First-principles data

crystal & symmetry & system & method & remark & result \\
\hline
Cu2SiS2Se & Imm2 & - & rev-vdW-DF2 & doubtful & average electron effective mass 0.31 m_e \\
(100)-oriented tetragonal Ge$_{2}$Ta$_{3}$ surface & P4/mbm & t$_{film}$ = 10.2 Å & PBEsol & - & electronic density of states near the Fermi level (within about 0.2 eV) 0.507 states/eV per atom \\
hexagonal Fe$_{3}$Sc$_{2}$V & P6$_{3}$/mmc & - & r2SCAN & - & N(E$_{F}$) 0.74 per eV per atom \\
orthorhombic Ir$_{4}$NbRh & Cmmm & - & r2SCAN & - & formation enthalpy -0.40 eV per atom \\
rhombohedral NaInS$_{2}$(10$\bar{1}$4) covered by cubic RuAl(100) & - & - & r²SCAN+rVV10 & - & minimum distance across the interface d$_{min}$ 2.24 angstrom; interface dipole Δ 0.735 eV \\
rhombohedral C$_{2}$Y$_{3}$ & R$\bar{3}$c & - & r2SCAN & - & real part of the relative permittivity at 633 nm 6.0; imaginary part of the dielectric function at 633 nm 11 \\
wurtzite GaN & P6$_{3}$mc & pair made of substitutional As on the N site and substitutional Mg on the Ga site & HSE06 & As_N–Mg_Ga(+3) has rearranged away from the named sites; As_N–Mg_Ga can rearrange into a lower defect & E$_{b}$ for Fermi level at the valence band maximum (positive = bound) 1.90 eV \\
Rb3BeCl5 & I4/mcm & - & r²SCAN+rVV10 & - & energy separation between the two highest valence bands 0.00 eV \\